First-principles data

Compound, Symmetry, System, Theory, Theoretical smallest direct gap [eV], lab value
Sn3N4, P31c, -, HSE06 hybrid DFT, 1.589, "Sn3N4 (γ, spinel, Fd-3m): band gap = 1.55 eV"
layered RhLiO2, -, -, GW (G₀W₀@PBE), 2.663, -
W2ZnCdO8, P2, "under uniaxial strain of +3% in the [010] direction, other dimensions fixed", HSE06@PBE, 4.768, -
Ba2InVO6, Fm-3m, -, DFT (PBEsol), 1.793, -